{"compound": "Fe10OF19", "space_group": "#38", "method": "DFT-HSE06", "highest Fe on-site moment magnitude within atom-centered spheres [μ_B]": 3.98, "highest O on-site moment magnitude within atom-centered spheres [μ_B]": 0.28}
{"compound": "AlCo2B2", "space_group": "#127", "method": "DFT-r2SCAN", "R(450 nm) [%]": 36, "R(550 nm) [%]": 36, "R(633 nm) [%]": 46, "R(650 nm) [%]": 48}
{"compound": "Al2Pt3Sr", "space_group": "#191", "method": "DFT-r2SCAN", "worst-axis ρ_0λ [×10⁻¹⁶ Ω m²]": 36.4}
{"compound": "Al2InN3", "space_group": "#156", "system": "at 1.5 GPa", "method": "DFT-PBEsol", "calculated smallest direct gap [eV]": 1.158}
{"compound": "(100)-oriented Nb3Sb2Te5 surface", "space_group": "#217", "method": "r2SCAN+rVV10", "E_surf [J m⁻²]": 1.3}
{"compound": "HfAg3Cl8", "space_group": "#21", "method": "r2SCAN+rVV10", "ħω_p [eV]": 1.65, "Fermi-surface rms average of v_F [×10⁵ m/s]": 2.61, "resistivity–mean free path product (ρλ) [×10⁻¹⁶ Ω m²]": 57.9, "ħω_p,min [eV]": 0.13, "maximum plasma frequency [eV]": 2.07, "ρ_0λ along the best axis [×10⁻¹⁶ Ω m²]": 33.2}
{"compound": "HfV2C", "space_group": "Cmmm", "system": "on the lattice of HfTi2C", "method": "LAK", "remark": "doubtful: the cells may be in different spin or electronic states, so their differences needn't come from the stated change", "density of states N(E) averaged over approximately E_F ± 0.2 eV [states/eV per atom]": 0.679, "⟨v_F⟩ [10⁵ m/s]": 2.827}
{"compound": "Np2Cs3OCl10", "space_group": "#12", "method": "r2SCAN+U", "total spin magnetization with SOC [μB per formula unit]": 4.74}
{"compound": "Al3PSb2", "space_group": "#25", "method": "DFT-HSE06", "calculated smallest direct gap [eV]": 1.054}
{"compound": "VOF (vanadium(III) oxyfluoride)", "space_group": "#5", "method": "r2SCAN+U", "first-neighbor distance r(V–O) [Å]": 1.86, "first-neighbor distance r(V–F) [Å]": 2.06}
{"compound": "ZnMoTa2", "space_group": "#123", "method": "DFT-r2SCAN", "R(450 nm) [%]": 51, "R(550 nm) [%]": 55, "R(633 nm) [%]": 59, "R(650 nm) [%]": 59}
{"compound": "BiGaMg", "space_group": "#62", "method": "r2SCAN+rVV10", "hyperbolic bandwidth [eV]": 0.00, "avg. Im ε_inter for λ from 800 to 2500 nm": 44}